r²SCAN+rVV10 run on a-Ge–Te–O (7.3 at.% Ge, 26 at.% Te and 66.7 at.% O) (remark: a learned potential made the glass; this method failed its lab check; its conductivities tend to be low) finished: κ_AF(100 K) = 0.284 W/m·K, κ_AF(150 K) = 0.363 W/m·K, κ_AF(200 K) = 0.419 W/m·K, κ_AF(250 K) = 0.459 W/m·K, κ_AF(400 K) = 0.527 W/m·K, κ_AF(500 K) = 0.548 W/m·K
r²SCAN+rVV10 run on amorphous Si95Al5 oxynitride with 44% N (remark: a learned potential made the glass; this method failed its lab check; its conductivities tend to be low) finished: κ_AF(600 K) = 1.36 W/m·K